DFT results

[r2SCAN+rVV10] TiRe(110) (Pm-3m)/Lu(0001) (P63/mmc) stack: work of separation W_sep = 3.84 J/m², closest atomic contact across the interface = 2.79 Å, contact potential = 1.22 eV
[r2SCAN+rVV10] AlAs(110) (F-43m)/GeO2(110) (P42/mnm) stack: work of separation W_sep = 0.85 J/m², closest atomic contact across the interface = 1.82 Å, interface dipole potential = -1.55 eV